Calculations on IrAsTe (space group P2_13) (start: r²SCAN) with G0W0 from r2SCAN yield a minimum direct G0W0 band gap (r2SCAN starting point) of 1.91 eV and a r2SCAN-based G0W0 direct–fundamental gap difference of 0.63 eV.

With G0W0 from r2SCAN, we obtain for marcasite-type RuP2 a minimum direct G0W0 band gap (r2SCAN starting point) of 1.42 eV and a r2SCAN-based G0W0 direct–fundamental gap difference of 0.44 eV.